Within r²SCAN+U, potassium hexafluoronickelate(IV) (Fm-3m, #225) is found to have a unit cell volume of 519.5 Å³ and a number of formula units Z of 4. Within DFT (PBEsol), ZrPd2In5 (I4/mmm, #139) is found to have a volume of the conventional unit cell of 311.5 Å³ and a number of atoms in the cell of 16. cubic Laves phase LaIr2 was studied in DFT (LDA), where its unit cell volume (Z = 8) equals 437.3 Å³. Within PET-OMat-S (machine-learned potential), Na2BaSi4 (Ima2) is found to have a volume of the conventional unit cell (56 atoms) of 1501 Å³. vanadium dioxide (Pbcn, #60) was studied in vdW-DF, where its unit cell volume (12 atoms) equals 122.1 Å³. Within SevenNet-0 (machine-learned potential), K2OsO2F4 (C2/m, #12) is found to have a cell volume V (18 atoms) of 283.5 Å³. LaRh (Cmcm, #63) was studied in DFT (r2SCAN), where its conventional cell volume (Z = 4) equals 189.0 Å³. Within DFT (PBEsol), HfZrCu2Ga2 (P-6m2) is found to have a volume of the unit cell (12 atoms) of 190.7 Å³ and a volume per atom of 15.89 Å³.